DFT results

compound	space group	case	theory	formation energy [eV per atom]
ordered Cd0.5Hg0.5Se	R-3m	-	PET-OMAD-S (machine-learned potential)	-0.28
Cu2CdGeSeS3	P1	P1 order with 50% unlike pairs	MACE-MPA-0 (machine-learned potential)	-0.38
K2CuNbS4	Fddd	-	r2SCAN+D4	-1.22
ZnPtS2	P2/m	no spin	r2SCAN+rVV10	-0.68